Calculated properties

Na2Ca(CO3)2 in R-3 / r2SCAN shifted to the HSE06 gap / onset of direct absorption at 1 per μm 7.19 eV / calculated onset above band gap 0.56 eV / onset of direct absorption at 10 per μm 8.36 eV / direct absorption at 589 nm 0.00 per μm / efficiency of an ideal solar cell 0.5 μm thick by direct absorption 0.0 %
Sr3In(BO3)3 in #148 / r2SCAN shifted to the HSE06 gap / onset of direct absorption at 1 per μm 6.33 eV / calculated onset above band gap 0.70 eV / onset of direct absorption at 10 per μm 6.67 eV / direct absorption at 589 nm 0.00 per μm / efficiency of an ideal solar cell 0.5 μm thick by direct absorption 0.0 %
P4O7Se in #2 / r2SCAN+rVV10 shifted to the HSE06 gap / onset of direct absorption at 1 per μm 4.74 eV / calculated onset above band gap 0.16 eV / onset of direct absorption at 10 per μm 4.88 eV / direct absorption at 589 nm 0.00 per μm / efficiency of an ideal solar cell 0.5 μm thick by direct absorption 0.0 %
Gd3CuGeS7 in #173 / r2SCAN shifted to the HSE06 gap / onset of direct absorption at 1 per μm 3.10 eV / calculated onset above band gap 0.39 eV / onset of direct absorption at 10 per μm 3.32 eV / direct absorption at 589 nm 0.00 per μm / efficiency of an ideal solar cell 0.5 μm thick by direct absorption 3.3 %
RaCoIO6 in #149 / r2SCAN shifted to the HSE06 gap / onset of direct absorption at 1 per μm 4.32 eV / calculated onset above band gap 0.35 eV / onset of direct absorption at 10 per μm 4.52 eV / direct absorption at 589 nm 0.00 per μm / efficiency of an ideal solar cell 0.5 μm thick by direct absorption 0.0 %
CsPCl6 in #166 / r2SCAN+rVV10 shifted to the HSE06 gap / onset of direct absorption at 1 per μm 3.66 eV / calculated onset above band gap 0.87 eV / onset of direct absorption at 10 per μm 4.01 eV / direct absorption at 589 nm 0.00 per μm / efficiency of an ideal solar cell 0.5 μm thick by direct absorption 0.8 %
FrBi(SO4)2 in #148 / r2SCAN shifted to the HSE06 gap / onset of direct absorption at 1 per μm 5.96 eV / calculated onset above band gap 0.04 eV / onset of direct absorption at 10 per μm 6.09 eV / direct absorption at 589 nm 0.00 per μm / efficiency of an ideal solar cell 0.5 μm thick by direct absorption 0.0 %
Ba2NpF8 in #12 / r2SCAN shifted to the HSE06 gap / onset of direct absorption at 1 per μm 4.57 eV / calculated onset above band gap 0.59 eV / onset of direct absorption at 10 per μm 7.42 eV / direct absorption at 589 nm 0.00 per μm / efficiency of an ideal solar cell 0.5 μm thick by direct absorption 0.0 %
CsRb2K2ReO6 in #12 / r2SCAN shifted to the HSE06 gap / onset of direct absorption at 1 per μm 3.96 eV / calculated onset above band gap 0.29 eV / onset of direct absorption at 10 per μm 4.21 eV / direct absorption at 589 nm 0.00 per μm / efficiency of an ideal solar cell 0.5 μm thick by direct absorption 0.1 %
LaBi3O4Cl4 in Amm2 / r2SCAN shifted to the HSE06 gap / onset of direct absorption at 1 per μm 4.06 eV / calculated onset above band gap 0.41 eV / onset of direct absorption at 10 per μm 5.13 eV / direct absorption at 589 nm 0.00 per μm / efficiency of an ideal solar cell 0.5 μm thick by direct absorption 0.1 %
NaLiMnO3 in C2/m / r2SCAN+U shifted to the HSE06 gap / onset of direct absorption at 1 per μm 3.81 eV / calculated onset above band gap 0.11 eV / onset of direct absorption at 10 per μm 4.04 eV / direct absorption at 589 nm 0.00 per μm / efficiency of an ideal solar cell 0.5 μm thick by direct absorption 0.2 %
Ba3SeO6 in R-3 / r2SCAN shifted to the HSE06 gap / onset of direct absorption at 1 per μm 5.21 eV / calculated onset above band gap 0.54 eV / onset of direct absorption at 10 per μm 5.89 eV / direct absorption at 589 nm 0.00 per μm / efficiency of an ideal solar cell 0.5 μm thick by direct absorption 0.0 %